Simulation summary

We ran r2SCAN on BaRhAgGe (P4/nmm) and found that its elastic constant C11 is 93.2 GPa, its elastic constant C12 is 46.2 GPa, its elastic constant C13 is 36.3 GPa, its elastic constant C33 is 69.5 GPa, its elastic constant C44 is 10.6 GPa and its elastic constant C66 is 49.3 GPa.
We ran r2SCAN on MgPdAu2 (P4/mmm) and found that its shear modulus is 50.2 GPa, its E is 134 GPa, its Poisson ratio (ν) is 0.34, its mass per unit volume is 13.3 g/cm^3, its B is 137 GPa and its elastic anisotropy (universal index) is 0.62.
When AuClCs2I2Rb2 (P2/m) is calculated with r2SCAN, the volume per atom is 48.5 Å³ per atom.
When AcBr3 (P6_3/m) (at T = 300 K) is calculated with r2SCAN+rVV10, the frequency ω at which the normalized cumulative κ_L of 100 nm grains reaches 50% is 40 cm^-1 and the frequency ω at which the normalized cumulative κ_L of 100 nm grains reaches 90% is 109 cm^-1.
We ran r2SCAN on Ca2Cu2In (C2/c) and found that its width of the energy range where the principal components of Re ε differ in sign is 0.00 eV and its avg. Im ε_inter for λ from 800 to 2500 nm is 40.
We ran r2SCAN+rVV10 on Sn2O(SeO3) (C2/m) and found that its net magnetic moment μ is 0.00 μB per atom.
When MgOSc2 (R3m) is calculated with r2SCAN, the slope of ln(magnetic moment) vs. ln(volume) is -0.91 and the B is 80.1 GPa.
We ran r2SCAN with HSE06 band edges on interstitial H (H_i) in AsCsO4Pb (P2_1/m) (in the growth environment that most promotes this defect) (remark: further charges may be stable) and found that its ΔE_f(q = +1) with the Fermi energy at the VBM is -1.51 eV, its ΔE_f(q = 0) with the Fermi energy at the VBM is 2.27 eV and its ΔE_f(q = -1) with the Fermi energy at the VBM is 4.92 eV.
We ran r2SCAN on B4Ni2V (Immm) and found that its shear modulus is 161 GPa, its E is 406 GPa, its Poisson ratio (ν) is 0.26, its mass per unit volume is 6.38 g/cm^3, its B is 281 GPa and its elastic anisotropy (universal index) is 0.16.
When CrB-type GaLu is calculated with r2SCAN, the local magnetic moment on Lu is 0.07 Bohr magnetons.
When Mg3MoN3 (Cmcm) (+1.6% biaxial strain in the (001) plane, other dimensions held) is calculated with r2SCAN, the N(E) within ~0.4 eV of E_F is 0.110 states/eV per atom, the strain energy E_s is 5.952 meV per atom and the avg. in-plane stress (+ = tension) is 5.181 GPa.
When MgMnO12V4 (P1) is calculated with r2SCAN+U shifted to the HSE06 gap, the n at 589 nm along the indicatrix axis 24° from the crystallographic c axis is 2.52, the refractive index n at 26° from [100] (λ = 589 nm) is 2.69 and the refractive index at 589 nm in a direction 38° from the b axis is 2.72.